Calculated properties

| compound | space group | functional | result |
|---|---|---|---|
| SnSi3Ge4 | P-43m | PET-OMat-S (machine-learned potential) | unit cell volume 189.8 Å³; number of atoms in the cell 8 |
| Mg2ZnSi | Amm2 | LDA | cell volume V 143.5 Å³; number of formula units Z 2 |